First-principles data

Formula	Symmetry	Theory	Unit-cell volume [Å³]	Number of atoms in the cell	Volume per atom [Å³]
cesium vanadium tungsten oxide (CsVWO6)	C2	r²SCAN	1056	72	14.66